{"compound": "La₂Ir₅Zn₅", "space_group": "Pmmm", "method": "r2SCAN meta-GGA", "Zn–Zn nearest-neighbor distance [Å]": 2.54, "nearest-neighbour bond length d(Ir–Zn) [Å]": 2.55, "nearest-neighbour bond length d(La–Zn) [Å]": 3.05}
{"compound": "Pt₁₂AgGa₃", "space_group": "P4/mmm", "method": "r2SCAN meta-GGA", "nearest-neighbour bond length d(Pt–Ga) [Å]": 2.72, "Pt–Pt nearest-neighbor distance [Å]": 2.75, "nearest-neighbour bond length d(Pt–Ag) [Å]": 2.78}
{"compound": "Y₄GaSeS₂", "space_group": "P2/m", "method": "r2SCAN meta-GGA", "nearest-neighbour bond length d(Y–S) [Å]": 2.79, "nearest-neighbour bond length d(Y–Ga) [Å]": 2.82, "nearest-neighbour bond length d(Y–Se) [Å]": 2.89}
{"compound": "BaSbTe3", "space_group": "P212121", "method": "r²SCAN+rVV10", "nearest-neighbour bond length d(Sb–Te) [Å]": 2.86, "Te–Te nearest-neighbor distance [Å]": 3.07, "nearest-neighbour bond length d(Ba–Te) [Å]": 3.41}
{"compound": "C₅H₁₂N₂O", "space_group": "C2/c", "method": "r²SCAN+rVV10", "nearest-neighbour bond length d(C–H) [Å]": 1.08, "nearest-neighbour bond length d(C–O) [Å]": 1.24, "nearest-neighbour bond length d(C–N) [Å]": 1.37}
{"compound": "Am₂AlH₇", "space_group": "C2/c", "method": "r2SCAN meta-GGA", "nearest-neighbour bond length d(Al–H) [Å]": 1.71, "nearest-neighbour bond length d(Am–H) [Å]": 2.33}
{"compound": "Ni₁₂PtGe₃", "space_group": "P4/mmm", "method": "r2SCAN meta-GGA", "nearest-neighbour bond length d(Ni–Ge) [Å]": 2.49, "Ni–Ni nearest-neighbor distance [Å]": 2.49, "nearest-neighbour bond length d(Ni–Pt) [Å]": 2.52}
{"compound": "ZrNiCuAl", "space_group": "F4̄3m", "method": "r2SCAN meta-GGA", "nearest-neighbour bond length d(Ni–Al) [Å]": 2.66, "nearest-neighbour bond length d(Zr–Cu) [Å]": 2.66, "nearest-neighbour bond length d(Zr–Ni) [Å]": 2.66}
{"compound": "Sc₂RhZn", "space_group": "Fm3̄m", "method": "r2SCAN meta-GGA", "nearest-neighbour bond length d(Sc–Rh) [Å]": 2.83, "nearest-neighbour bond length d(Sc–Zn) [Å]": 2.83}
{"compound": "SrLa₂Ir₉", "space_group": "R3̄m", "method": "r2SCAN meta-GGA", "Ir–Ir nearest-neighbor distance [Å]": 2.58, "nearest-neighbour bond length d(La–Ir) [Å]": 3.12, "nearest-neighbour bond length d(Sr–Ir) [Å]": 3.12}
{"compound": "beta-Tb", "method": "r2SCAN meta-GGA", "Tb–Tb nearest-neighbor distance [Å]": 3.48}
{"compound": "CaPdSn2", "space_group": "Cmcm", "method": "r2SCAN meta-GGA", "nearest-neighbour bond length d(Pd–Sn) [Å]": 2.78, "nearest-neighbour bond length d(Ca–Pd) [Å]": 3.07}
{"compound": "YSn₄", "space_group": "Imma", "method": "r2SCAN meta-GGA", "Sn–Sn nearest-neighbor distance [Å]": 3.10, "nearest-neighbour bond length d(Y–Sn) [Å]": 3.22}
{"compound": "KAgThS3", "space_group": "Cmcm", "method": "r²SCAN+rVV10", "nearest-neighbour bond length d(Ag–S) [Å]": 2.49, "nearest-neighbour bond length d(Th–S) [Å]": 2.81, "nearest-neighbour bond length d(K–S) [Å]": 3.18}
{"compound": "Cs3Ag2BiBr8", "space_group": "P-3m1", "method": "r²SCAN+rVV10", "nearest-neighbour bond length d(Ag–Br) [Å]": 2.49, "nearest-neighbour bond length d(Bi–Br) [Å]": 2.84, "nearest-neighbour bond length d(Cs–Br) [Å]": 3.36}
{"compound": "Cu₂SnSeS₂", "space_group": "Cmc2₁", "method": "r2SCAN meta-GGA", "nearest-neighbour bond length d(Cu–S) [Å]": 2.29, "nearest-neighbour bond length d(Sn–S) [Å]": 2.42, "nearest-neighbour bond length d(Cu–Se) [Å]": 2.48}
{"compound": "LaNiGa", "space_group": "P21/c", "method": "r2SCAN meta-GGA", "nearest-neighbour bond length d(Ni–Ga) [Å]": 2.37, "nearest-neighbour bond length d(La–Ni) [Å]": 2.71}
{"compound": "FeRhIr₂", "space_group": "P4/mmm", "method": "r2SCAN meta-GGA", "nearest-neighbour bond length d(Fe–Ir) [Å]": 2.61, "Rh–Rh nearest-neighbor distance [Å]": 2.71}
{"compound": "Li₂AuCd₂", "space_group": "C2/m", "method": "r2SCAN meta-GGA", "nearest-neighbour bond length d(Li–Au) [Å]": 2.78, "nearest-neighbour bond length d(Au–Cd) [Å]": 2.83}
{"compound": "Ca₂Pd₅Cu₂Ge", "space_group": "P4/mbm", "method": "r2SCAN meta-GGA", "nearest-neighbour bond length d(Pd–Cu) [Å]": 2.51, "nearest-neighbour bond length d(Ca–Cu) [Å]": 2.68, "nearest-neighbour bond length d(Pd–Ge) [Å]": 2.72}
{"compound": "double perovskite Ba₂MgOsO₆", "method": "r2SCAN meta-GGA", "nearest-neighbour bond length d(Os–O) [Å]": 1.93, "nearest-neighbour bond length d(Mg–O) [Å]": 2.11, "nearest-neighbour bond length d(Ba–O) [Å]": 2.86}
{"compound": "PdTi₂S₆", "space_group": "P1̄", "method": "r²SCAN+rVV10", "S–S nearest-neighbor distance [Å]": 2.10, "nearest-neighbour bond length d(Pd–S) [Å]": 2.32, "nearest-neighbour bond length d(Ti–S) [Å]": 2.40}
{"compound": "C3H5N7O7", "space_group": "Pc", "method": "r²SCAN+rVV10", "nearest-neighbour bond length d(H–O) [Å]": 0.99, "nearest-neighbour bond length d(H–N) [Å]": 1.03, "nearest-neighbour bond length d(C–H) [Å]": 1.08, "nearest-neighbour bond length d(O–N) [Å]": 1.22, "N–N nearest-neighbor distance [Å]": 1.28, "nearest-neighbour bond length d(C–N) [Å]": 1.34}
{"compound": "ScCu₄P₂", "space_group": "R3̄m", "method": "r2SCAN meta-GGA", "nearest-neighbour bond length d(Cu–P) [Å]": 2.31, "nearest-neighbour bond length d(Sc–P) [Å]": 2.76}